Compound	Space group	System	Theory	Share of the lattice thermal conductivity that is tunnelling between modes at 300 K by the Boltzmann equation in r2SCAN+U, with one element's mass changed [%]	Share of the heat-carrying phonons' scattering that is by four-phonon collisions at 300 K by the Boltzmann equation in r2SCAN+U, with one element's mass changed [%]	Free path beyond which half of the heat is carried at 300 K by the Boltzmann equation in r2SCAN+U, with one element's mass changed [nm]	Lattice thermal conductivity along a at 300 K by the Boltzmann equation in r2SCAN+U, with one element's mass changed [W/(m K)]	Lattice thermal conductivity along b at 300 K by the Boltzmann equation in r2SCAN+U, with one element's mass changed [W/(m K)]	Lattice thermal conductivity along c at 300 K by the Boltzmann equation in r2SCAN+U, with one element's mass changed [W/(m K)]
potassium cuprate(III)	Cmcm, orthorhombic	temperature: 300, mass of: K, mass: 12.0	Boltzmann equation in r2SCAN+U, with K's mass set to 12	3.47	16.3	15.2	2.47	3.97	17.28
Cu2MgHfO4	Pnnm, orthorhombic	temperature: 300, mass of: Hf, mass: 24.3	Boltzmann equation in r2SCAN+U, with Hf's mass set to 24.3	3.81	13.5	25.7	16.01	10.04	10.77